- Ba3CuAu3 (Imm2): r²SCAN Fermi-level DOS including spin-orbit effects 0.60 per eV per atom
- HfTaW14 (Cmmm): r²SCAN Fermi-level DOS including spin-orbit effects 0.35 per eV per atom, E_coh with spin-orbit coupling 7.51 eV per atom
- Ba6Sb2I3Br (C2/m): r2SCAN+rVV10 Fermi-level DOS including spin-orbit effects 0.40 per eV per atom
- MoTaTi₂ (F4̄3m): r²SCAN Fermi-level DOS including spin-orbit effects 1.00 per eV per atom